Calculated properties

PET-OMat-S (machine-learned potential) predicts that AuCoFe2 [Pmmm, #47] has a unit-cell volume (4 atoms) of 52.99 Å³. r2SCAN+rVV10 predicts that Li3SbAs2O9 [P-3] has a unit-cell volume (Z = 2) of 299.1 Å³ and a volume per atom of 9.970 Å³.